Simulation summary

## K11Mn4O16 [I-42m]
r2SCAN+U results
energy above hull: 8 meV/atom
states at Fermi level: 0.33 per eV per atom
unenhanced Sommerfeld coefficient: 24.2 mJ/(mol K²)
density: 2.80 g/cm³

## Mg4MnRh5 [P4/mmm]
r2SCAN results
energy above hull: 6 meV/atom
cohesive energy: 4.19 eV/atom
states at Fermi level: 0.49 per eV per atom
unenhanced Sommerfeld coefficient: 11.6 mJ/(mol K²)
density: 7.61 g/cm³

## Y13Ag2 [P-1]
r2SCAN results
energy above hull: 78 meV/atom
cohesive energy: 3.96 eV/atom
states at Fermi level: 1.10 per eV per atom
unenhanced Sommerfeld coefficient: 38.7 mJ/(mol K²)
density: 4.95 g/cm³

## Sr2CaS3 [P-3m1]
r2SCAN results
lowest optical phonon at the zone centre (negative if imaginary): 92.33 cm⁻¹
mean linear thermal expansion coefficient at 300 K: 12.87 10⁻⁶/K
thermal expansion coefficient across the c axis at 300 K: 12.94 10⁻⁶/K
thermal expansion coefficient along the c axis at 300 K: 12.73 10⁻⁶/K
mean Grüneisen parameter at 300 K: 1.426
heat capacity at constant pressure at 300 K: 142.92 J/(mol K)

## amorphous Zr63Ta37
r2SCAN results
remark: a learned potential made the glass; some cells are partly ordered
states at Fermi level: 1.1 per eV per atom
bare Sommerfeld coefficient: 3.1 ×10⁻⁴ k_B/K per atom

## BaTa2O6 (barium metatantalate) [C2/m]
r2SCAN results
isochoric heat capacity (50 K): 38.7 J/(mol K)
isochoric heat capacity (100 K): 84.6 J/(mol K)
isochoric heat capacity (200 K): 141.3 J/(mol K)
isochoric heat capacity (298 K): 171.9 J/(mol K)
isochoric heat capacity (600 K): 207.0 J/(mol K)
isochoric heat capacity (1000 K): 217.8 J/(mol K)

## Ta3Nb2W3 [Immm]
r2SCAN results
energy above hull: 40 meV/atom
cohesive energy: 7.62 eV/atom
states at Fermi level: 0.85 per eV per atom
unenhanced Sommerfeld coefficient: 16.08 mJ/(mol K²)
density: 15.56 g/cm³
formation energy with spin-orbit coupling: -0.034 eV/atom

## LaMg9Pt2 [I41/amd]
r2SCAN results
energy above hull: 44 meV/atom
cohesive energy: 2.98 eV/atom
states at Fermi level: 0.58 per eV per atom
unenhanced Sommerfeld coefficient: 16.4 mJ/(mol K²)
density: 4.87 g/cm³
formation energy with spin-orbit coupling: -0.415 eV/atom

## AgMn4S8 [F-43m]
r2SCAN results
energy above hull: 20 meV/atom
cohesive energy: 3.75 eV/atom
states at Fermi level: 0.33 per eV per atom
unenhanced Sommerfeld coefficient: 10.1 mJ/(mol K²)
density: 3.91 g/cm³

## Ca6Pd2Ga [Immm]
r2SCAN results
energy above hull: 44 meV/atom
cohesive energy: 3.08 eV/atom
states at Fermi level: 0.58 per eV per atom
unenhanced Sommerfeld coefficient: 12.24 mJ/(mol K²)
density: 3.38 g/cm³

## Ca3Pd4Sn2P2 [P-3m1]
r2SCAN results
energy above hull: 88 meV/atom
cohesive energy: 4.12 eV/atom
states at Fermi level: 0.23 per eV per atom
unenhanced Sommerfeld coefficient: 5.8 mJ/(mol K²)
density: 6.27 g/cm³
formation energy with spin-orbit coupling: -0.847 eV/atom

## Ga2TeS4 [I4/m]
r2SCAN+rVV10 results
vibrational entropy (50 K): 24.5 J/(mol K)
vibrational entropy (100 K): 71.4 J/(mol K)
vibrational entropy (200 K): 153.3 J/(mol K)
vibrational entropy (298 K): 212.8 J/(mol K)
vibrational entropy (600 K): 328.3 J/(mol K)
vibrational entropy (1000 K): 415.8 J/(mol K)

## AgAuNiSn [P3m1]
PBEsol+DMFT results
electronic heat capacity coefficient γ: 4.216 mJ/(mol K²)

## Ti2Se5 [P21/m]
PET-MAD, harmonic, on a structure that the potential relaxed and DFT didn't results
ratio of the lowest phonon gap's upper edge to its lower (1 if there is no gap) by a learned potential: 1.02
zero-point energy by a learned potential: 29.9 meV per atom
vibrational entropy at 298 K by a learned potential: 246.4 J/(mol K)

## MgHf2Sn [P4/mmm]
r2SCAN results
energy above hull: 102 meV/atom
cohesive energy: 4.61 eV/atom
states at Fermi level: 0.69 per eV per atom
unenhanced Sommerfeld coefficient: 6.48 mJ/(mol K²)
density: 9.82 g/cm³
formation energy with spin-orbit coupling: -0.186 eV/atom

## Ti5Co3 [P4/mmm], at 12 gigapascals
PBEsol+DMFT results
electronic heat capacity coefficient γ: 23.768 mJ/(mol K²)

## La2MgPd [P4/mmm]
r2SCAN results
energy above hull: 74 meV/atom
cohesive energy: 3.85 eV/atom
states at Fermi level: 0.81 per eV per atom
unenhanced Sommerfeld coefficient: 7.68 mJ/(mol K²)
density: 6.02 g/cm³

## LaScMgSn2 [I-4m2]
r2SCAN results
energy above hull: 64 meV/atom
cohesive energy: 3.91 eV/atom
states at Fermi level: 0.37 per eV per atom
unenhanced Sommerfeld coefficient: 4.30 mJ/(mol K²)
density: 5.45 g/cm³
formation energy with spin-orbit coupling: -0.674 eV/atom

## Au5In4Sn [I4/m]
r2SCAN results
energy above hull: 63 meV/atom
cohesive energy: 3.19 eV/atom
states at Fermi level: 0.35 per eV per atom
unenhanced Sommerfeld coefficient: 8.2 mJ/(mol K²)
density: 11.31 g/cm³
formation energy with spin-orbit coupling: -0.185 eV/atom

## Cs8CrO5(N3)3F [P1]
a learned potential, harmonic, at constant volume, on a structure that the potential relaxed and DFT didn't results
harmonic heat capacity at 298 K by a learned potential: 480 J/(mol K)

## Mn12O17F7 [P1]
r2SCAN+U results
energy above hull: 62 meV/atom
states at Fermi level: 0.04 per eV per atom
unenhanced Sommerfeld coefficient: 3.6 mJ/(mol K²)
density: 4.85 g/cm³

## Au2ZnSb [R-3m]
r2SCAN results
energy above hull: 117 meV/atom
cohesive energy: 2.75 eV/atom
states at Fermi level: 0.40 per eV per atom
unenhanced Sommerfeld coefficient: 3.80 mJ/(mol K²)
density: 11.97 g/cm³
formation energy with spin-orbit coupling: -0.030 eV/atom

## Ba2AuSi3 [Fddd]
r2SCAN results
energy above hull: 0.0 meV/atom
cohesive energy: 4.24 eV/atom
states at Fermi level: 0.15 per eV per atom
unenhanced Sommerfeld coefficient: 2.10 mJ/(mol K²)
density: 5.87 g/cm³
formation energy with spin-orbit coupling: -0.669 eV/atom

## FeNiGe4 [I4/mcm]
r2SCAN results
energy above hull: 178 meV/atom
cohesive energy: 4.07 eV/atom
states at Fermi level: 0.34 per eV per atom
unenhanced Sommerfeld coefficient: 4.80 mJ/(mol K²)
density: 7.77 g/cm³